Formula  Space group  Theory  Result
tetragonal TiNbSn$_{4}$  I4/mcm, no. 140  DFT-r2SCAN  number of electrons in occupied 3d states per Ti atom 2.8; E$_{F}$-referenced center of mass of the occupied Ti 3d partial DOS -1.37 eV; number of electrons in occupied 4d states per Nb atom 4.5; E$_{F}$-referenced center of mass of the occupied Nb 4d partial DOS -1.75 eV; number of electrons in occupied 5s states per Sn atom 1.4; E$_{F}$-referenced center of mass of the occupied Sn 5s partial DOS -7.07 eV
trigonal K$_{3}$Y(PO$_{4}$)$_{2}$  P-3m1, no. 164  DFT-r2SCAN  number of electrons in occupied 3p states per K atom 6.0; occupied K 3p band centre relative to the VBM -11.65 eV; number of electrons in occupied 4d states per Y atom 1.3; occupied Y 4d band centre relative to the VBM -3.75 eV; number of electrons in occupied 3p states per P atom 1.1; occupied P 3p band centre relative to the VBM -4.74 eV
monoclinic C$_{7}$H$_{17}$NO$_{2}$Si  P2$_{1}$, no. 4  r2SCAN+rVV10  number of electrons in occupied 2p states per N atom 4.0; occupied N 2p band centre relative to the VBM -6.87 eV; number of electrons in occupied 1s states per H atom 0.7; occupied H 1s band centre relative to the VBM -5.45 eV; number of electrons in occupied 3p states per Si atom 1.9; occupied Si 3p band centre relative to the VBM -3.74 eV
Ac3Ru2O10  C2/m  DFT-r2SCAN  number of electrons in occupied 6d states per Ac atom 1.0; E$_{F}$-referenced center of mass of the occupied Ac 6d partial DOS -3.19 eV; number of electrons in occupied 5f states per Ac atom 0.4; E$_{F}$-referenced center of mass of the occupied Ac 5f partial DOS -2.64 eV; number of electrons in occupied 4d states per Ru atom 5.5; E$_{F}$-referenced center of mass of the occupied Ru 4d partial DOS -4.66 eV
triclinic Ru$_{3}$Rh$_{6}$Pt$_{2}$  P-1, no. 2  DFT-r2SCAN  number of electrons in occupied 4d states per Ru atom 7.1; E$_{F}$-referenced center of mass of the occupied Ru 4d partial DOS -3.08 eV; number of electrons in occupied 4d states per Rh atom 8.1; E$_{F}$-referenced center of mass of the occupied Rh 4d partial DOS -3.15 eV; number of electrons in occupied 5d states per Pt atom 8.8; E$_{F}$-referenced center of mass of the occupied Pt 5d partial DOS -4.12 eV
monoclinic Ti$_{3}$Ni$_{3}$PdAs$_{4}$  Pm, no. 6  DFT-r2SCAN  number of electrons in occupied 3d states per Ti atom 3.0; E$_{F}$-referenced center of mass of the occupied Ti 3d partial DOS -2.31 eV; number of electrons in occupied 3d states per Ni atom 8.9; E$_{F}$-referenced center of mass of the occupied Ni 3d partial DOS -2.27 eV; number of electrons in occupied 4d states per Pd atom 9.1; E$_{F}$-referenced center of mass of the occupied Pd 4d partial DOS -4.30 eV
tetragonal Li$_{2}$La$_{2}$O$_{2}$TeSe  P4mm, no. 99  DFT-r2SCAN  number of electrons in occupied 5s states per Te atom 1.7; occupied Te 5s band centre relative to the VBM -9.90 eV; number of electrons in occupied 5p states per Te atom 5.0; occupied Te 5p band centre relative to the VBM -1.39 eV; number of electrons in occupied 4p states per Se atom 5.1; occupied Se 4p band centre relative to the VBM -1.77 eV
tetragonal Li$_{2}$MgHfO$_{4}$  I-4m2, no. 119  DFT-r2SCAN  number of electrons in occupied 5d states per Hf atom 1.8; occupied Hf 5d band centre relative to the VBM -3.42 eV; number of electrons in occupied 2p states per O atom 5.2; occupied O 2p band centre relative to the VBM -2.12 eV
hexagonal V$_{4}$InGeN$_{2}$  P-6m2, no. 187  DFT-r2SCAN  number of electrons in occupied 3d states per V atom 3.8; E$_{F}$-referenced center of mass of the occupied V 3d partial DOS -2.46 eV; number of electrons in occupied 5s states per In atom 1.1; E$_{F}$-referenced center of mass of the occupied In 5s partial DOS -6.03 eV; number of electrons in occupied 5p states per In atom 2.3; E$_{F}$-referenced center of mass of the occupied In 5p partial DOS -3.49 eV
La4Mg5Co2  P2/m  DFT-r2SCAN  number of electrons in occupied 5d states per La atom 2.7; E$_{F}$-referenced center of mass of the occupied La 5d partial DOS -1.64 eV; number of electrons in occupied 4f states per La atom 0.2; E$_{F}$-referenced center of mass of the occupied La 4f partial DOS -1.17 eV; number of electrons in occupied 3d states per Co atom 8.0; E$_{F}$-referenced center of mass of the occupied Co 3d partial DOS -1.38 eV
monoclinic La$_{6}$Ge$_{2}$BiSe$_{3}$  C2/m, no. 12  r2SCAN+rVV10  number of electrons in occupied 5d states per La atom 2.0; number of electrons in occupied 4f states per La atom 0.2; E$_{F}$-referenced center of mass of the occupied La 4f partial DOS -1.82 eV; number of electrons in occupied 4s states per Ge atom 1.4; E$_{F}$-referenced center of mass of the occupied Ge 4s partial DOS -7.49 eV; number of electrons in occupied 4p states per Ge atom 3.0
orthorhombic Pt$_{5}$Ga$_{2}$  Pnma, no. 62  DFT-r2SCAN  number of electrons in occupied 5d states per Pt atom 9.0; E$_{F}$-referenced center of mass of the occupied Pt 5d partial DOS -3.38 eV; number of electrons in occupied 4s states per Ga atom 1.2; E$_{F}$-referenced center of mass of the occupied Ga 4s partial DOS -7.63 eV; number of electrons in occupied 4p states per Ga atom 2.2; E$_{F}$-referenced center of mass of the occupied Ga 4p partial DOS -4.91 eV
monoclinic LaGd$_{3}$S$_{6}$  P2$_{1}$/m, no. 11  DFT-r2SCAN  number of electrons in occupied 5d states per La atom 1.7; number of electrons in occupied 4f states per La atom 0.2; occupied La 4f band centre relative to the VBM -1.57 eV; number of electrons in occupied 5d states per Gd atom 1.8; number of electrons in occupied 4f states per Gd atom 7.1; occupied Gd 4f band centre relative to the VBM -4.32 eV
TiIrSn  Pnma  DFT-r2SCAN  number of electrons in occupied 5p states per Sn atom 3.0; E$_{F}$-referenced center of mass of the occupied Sn 5p partial DOS -3.88 eV
hexagonal Zn$_{3}$Ga$_{3}$Sn  P6$_{3}$/mmc, no. 194  DFT-r2SCAN  number of electrons in occupied 5s states per Sn atom 1.8; E$_{F}$-referenced center of mass of the occupied Sn 5s partial DOS -7.11 eV; number of electrons in occupied 5p states per Sn atom 3.1; E$_{F}$-referenced center of mass of the occupied Sn 5p partial DOS -3.33 eV
orthorhombic Sr$_{3}$Pt$_{2}$Sn$_{2}$  Pbcm, no. 57  DFT-r2SCAN  number of electrons in occupied 5d states per Pt atom 9.3; E$_{F}$-referenced center of mass of the occupied Pt 5d partial DOS -3.20 eV; number of electrons in occupied 5s states per Sn atom 1.6; E$_{F}$-referenced center of mass of the occupied Sn 5s partial DOS -7.50 eV; number of electrons in occupied 5p states per Sn atom 3.6; E$_{F}$-referenced center of mass of the occupied Sn 5p partial DOS -2.23 eV
tetragonal YCo$_{4}$Sn$_{4}$Ge$_{2}$  I-42m, no. 121  DFT-r2SCAN  number of electrons in occupied 5p states per Sn atom 2.6; E$_{F}$-referenced center of mass of the occupied Sn 5p partial DOS -3.90 eV; number of electrons in occupied 4s states per Ge atom 1.5; E$_{F}$-referenced center of mass of the occupied Ge 4s partial DOS -9.25 eV; number of electrons in occupied 4p states per Ge atom 2.8; E$_{F}$-referenced center of mass of the occupied Ge 4p partial DOS -3.97 eV
triclinic RhSnF$_{6}$  P-1, no. 2  DFT-r2SCAN  number of electrons in occupied 4d states per Rh atom 7.4; occupied Rh 4d band centre relative to the VBM -1.02 eV; number of electrons in occupied 5s states per Sn atom 0.5; occupied Sn 5s band centre relative to the VBM -9.14 eV; number of electrons in occupied 5p states per Sn atom 0.6; occupied Sn 5p band centre relative to the VBM -6.77 eV
hexagonal Sc$_{3}$RuAl$_{3}$Si$_{2}$  P-62m, no. 189  DFT-r2SCAN  number of electrons in occupied 3d states per Sc atom 1.9; E$_{F}$-referenced center of mass of the occupied Sc 3d partial DOS -2.12 eV; number of electrons in occupied 4d states per Ru atom 7.6; E$_{F}$-referenced center of mass of the occupied Ru 4d partial DOS -2.14 eV; number of electrons in occupied 3p states per Al atom 2.3; E$_{F}$-referenced center of mass of the occupied Al 3p partial DOS -3.55 eV
monoclinic La$_{4}$GaTeSe$_{2}$  P2/m, no. 10  r2SCAN+rVV10  number of electrons in occupied 4p states per Se atom 4.5; E$_{F}$-referenced center of mass of the occupied Se 4p partial DOS -4.15 eV
monoclinic Rb$_{2}$Sc$_{2}$PaS$_{6}$  C2/m, no. 12  r2SCAN+rVV10  number of electrons in occupied 4p states per Rb atom 6.0; occupied Rb 4p band centre relative to the VBM -12.28 eV; number of electrons in occupied 3d states per Sc atom 1.6; number of electrons in occupied 6d states per Pa atom 2.4; number of electrons in occupied 5f states per Pa atom 1.8; occupied Pa 5f band centre relative to the VBM -1.43 eV
hexagonal PaHBr$_{2}$  P6$_{3}$/mmc, no. 194  r2SCAN+rVV10  number of electrons in occupied 6d states per Pa atom 2.1; E$_{F}$-referenced center of mass of the occupied Pa 6d partial DOS -5.22 eV; number of electrons in occupied 5f states per Pa atom 2.0; E$_{F}$-referenced center of mass of the occupied Pa 5f partial DOS -1.11 eV; number of electrons in occupied 1s states per H atom 1.0; E$_{F}$-referenced center of mass of the occupied H 1s partial DOS -5.51 eV
orthorhombic YFeNi  Imma, no. 74  DFT-r2SCAN  number of electrons in occupied 4d states per Y atom 2.4; E$_{F}$-referenced center of mass of the occupied Y 4d partial DOS -2.40 eV; number of electrons in occupied 3d states per Fe atom 6.7; E$_{F}$-referenced center of mass of the occupied Fe 3d partial DOS -2.72 eV; number of electrons in occupied 3d states per Ni atom 8.8; E$_{F}$-referenced center of mass of the occupied Ni 3d partial DOS -2.31 eV
orthorhombic K$_{2}$CuCl$_{2}$F$_{2}$  Cmce, no. 64  r2SCAN+U  number of electrons in occupied 3p states per K atom 6.0; occupied K 3p band centre relative to the VBM -10.97 eV; number of electrons in occupied 3d states per Cu atom 9.2; occupied Cu 3d band centre relative to the VBM -3.04 eV; number of electrons in occupied 3p states per Cl atom 5.7; occupied Cl 3p band centre relative to the VBM -1.08 eV